Calculated properties

[DFT (r2SCAN)] ScHfNb in P4/nmm, tetragonal: energy above hull = 75 meV/atom, cohesive energy = 5.54 eV/atom, states at Fermi level = 0.97 per eV per atom, unenhanced Sommerfeld coefficient = 6.81 mJ/(mol K²), density = 8.07 g/cm³, formation energy with spin-orbit coupling = 0.068 eV/atom
[PBEsol+DMFT] ScTiAg₄ in P4/mmm, tetragonal: electronic heat capacity coefficient γ = 19.440 mJ/(mol K²)
[DFT (r2SCAN)] YCuF₅ in C2/c, monoclinic: isochoric heat capacity (50 K) = 33.6 J/(mol K), isochoric heat capacity (100 K) = 79.1 J/(mol K), isochoric heat capacity (200 K) = 129.5 J/(mol K), isochoric heat capacity (298 K) = 149.8 J/(mol K), isochoric heat capacity (600 K) = 167.3 J/(mol K), isochoric heat capacity (1000 K) = 172.2 J/(mol K)
[r2SCAN+rVV10] V₄SiSe₄ in Pbam, orthorhombic: energy above hull = 144 meV/atom, cohesive energy = 4.75 eV/atom, states at Fermi level = 0.10 per eV per atom, unenhanced Sommerfeld coefficient = 2.16 mJ/(mol K²), density = 5.12 g/cm³
[r2SCAN+rVV10] antifluorite K₂Te: vibrational entropy (50 K) = 27.3 J/(mol K), vibrational entropy (100 K) = 65.1 J/(mol K), vibrational entropy (200 K) = 112.8 J/(mol K), vibrational entropy (298 K) = 141.9 J/(mol K), vibrational entropy (600 K) = 193.8 J/(mol K), vibrational entropy (1000 K) = 231.9 J/(mol K)
[DFT (r2SCAN)] YTi₂Al₅ in I4/mmm, tetragonal: energy above hull = 76 meV/atom, cohesive energy = 4.36 eV/atom, states at Fermi level = 0.46 per eV per atom, unenhanced Sommerfeld coefficient = 8.64 mJ/(mol K²), density = 3.75 g/cm³
[DFT (r2SCAN)] ScInO in R3̄m, rhombohedral: energy above hull = 102 meV/atom, cohesive energy = 5.31 eV/atom, states at Fermi level = 0.44 per eV per atom, unenhanced Sommerfeld coefficient = 3.09 mJ/(mol K²), density = 5.52 g/cm³
[DFT (r2SCAN)] Ca2MgIn8 in P4/mmm: energy above hull = 51 meV/atom, cohesive energy = 2.58 eV/atom, states at Fermi level = 0.43 per eV per atom, unenhanced Sommerfeld coefficient = 11.2 mJ/(mol K²), density = 5.91 g/cm³
[DFT (r2SCAN)] thortveitite (Sc₂Si₂O₇) in C2/m, monoclinic: vibrational entropy (50 K) = 6 J/(mol K), vibrational entropy (100 K) = 30 J/(mol K), vibrational entropy (200 K) = 96 J/(mol K), vibrational entropy (298 K) = 160 J/(mol K), vibrational entropy (600 K) = 309 J/(mol K), vibrational entropy (1000 K) = 438 J/(mol K)
[DFT (r2SCAN)] Y3Si2 in Immm: energy above hull = 110 meV/atom, cohesive energy = 5.04 eV/atom, states at Fermi level = 0.61 per eV per atom, unenhanced Sommerfeld coefficient = 7.20 mJ/(mol K²), density = 4.46 g/cm³
[DFT (r2SCAN)] BaAl₂TeO₆ in C2/c, monoclinic: vibrational entropy (50 K) = 17 J/(mol K), vibrational entropy (100 K) = 54 J/(mol K), vibrational entropy (200 K) = 131 J/(mol K), vibrational entropy (298 K) = 197 J/(mol K), vibrational entropy (600 K) = 342 J/(mol K), vibrational entropy (1000 K) = 462 J/(mol K)
[DFT (r2SCAN)] Mg₂Pd₃Cu in P3̄m1, trigonal: energy above hull = 0.0 meV/atom, cohesive energy = 3.83 eV/atom, states at Fermi level = 0.29 per eV per atom, unenhanced Sommerfeld coefficient = 4.14 mJ/(mol K²), density = 8.16 g/cm³
[DFT (r2SCAN)] Eu₂RhIrSn₄ in Amm2, orthorhombic: energy above hull = 2 meV/atom, cohesive energy = 4.43 eV/atom, states at Fermi level = 0.57 per eV per atom, unenhanced Sommerfeld coefficient = 10.72 mJ/(mol K²), density = 9.62 g/cm³, formation energy with spin-orbit coupling = -0.687 eV/atom
[DFT (r2SCAN)] gamma′-V₂O₅: isochoric heat capacity (50 K) = 21.7 J/(mol K), isochoric heat capacity (100 K) = 53.9 J/(mol K), isochoric heat capacity (200 K) = 100.1 J/(mol K), isochoric heat capacity (298 K) = 125.3 J/(mol K), isochoric heat capacity (600 K) = 156.8 J/(mol K), isochoric heat capacity (1000 K) = 167.3 J/(mol K) [measured: V2O5 (Pmmn): heat capacity 127.63 J/(mol K) (298 K)]
[DFT (r2SCAN)] Ti₃Rh₅ in Cmmm, orthorhombic: energy above hull = 17 meV/atom, cohesive energy = 5.98 eV/atom, states at Fermi level = 0.50 per eV per atom, unenhanced Sommerfeld coefficient = 9.52 mJ/(mol K²), density = 9.51 g/cm³
[DFT (r2SCAN)] BaPt4Sn2 in I4/mcm: energy above hull = 90 meV/atom, cohesive energy = 5.10 eV/atom, states at Fermi level = 0.43 per eV per atom, unenhanced Sommerfeld coefficient = 7.14 mJ/(mol K²), density = 12.96 g/cm³, formation energy with spin-orbit coupling = -0.587 eV/atom
[DFT (r2SCAN)] YCu₆O₈Br in Fm3̄m, cubic: vibrational entropy (50 K) = 27 J/(mol K), vibrational entropy (100 K) = 91 J/(mol K), vibrational entropy (200 K) = 224 J/(mol K), vibrational entropy (298 K) = 339 J/(mol K), vibrational entropy (600 K) = 584 J/(mol K), vibrational entropy (1000 K) = 779 J/(mol K)
[PET-OMAD-S (machine-learned potential)] SrB₂C₂ in I4/mcm, tetragonal: entropy at 298.15 K = 64.10 J/(mol K)
[DFT (r2SCAN)] Hf₄SnC₂Te in P6̄m2, hexagonal: energy above hull = 51 meV/atom, cohesive energy = 6.64 eV/atom, states at Fermi level = 0.28 per eV per atom, unenhanced Sommerfeld coefficient = 5.28 mJ/(mol K²), density = 11.69 g/cm³, formation energy with spin-orbit coupling = -0.861 eV/atom
[PET-MAD, harmonic, at constant volume, on a structure that the potential relaxed and DFT didn't] Ag₃PdGaO₄ in P1̄, triclinic: harmonic heat capacity at 298 K by a learned potential = 184.5 J/(mol K)
[PBEsol+DMFT] RuCo3 in R-3m: electronic heat capacity coefficient γ = 47.36 mJ/(mol K²)
[DFT (r2SCAN)] ZrTi2NiPd3As4 in Pm: energy above hull = 27 meV/atom, cohesive energy = 4.74 eV/atom, states at Fermi level = 0.16 per eV per atom, unenhanced Sommerfeld coefficient = 4.3 mJ/(mol K²), density = 7.84 g/cm³
[r2SCAN+rVV10] InRh₄Te₈ in F4̄3m, cubic: energy above hull = 75 meV/atom, cohesive energy = 3.94 eV/atom, states at Fermi level = 0.50 per eV per atom, unenhanced Sommerfeld coefficient = 15.5 mJ/(mol K²), density = 7.12 g/cm³, formation energy with spin-orbit coupling = -0.405 eV/atom
[PBEsol+DMFT] Co₂Sn₃Ge in Pn3̄m, cubic: electronic heat capacity coefficient γ = 5.346 mJ/(mol K²)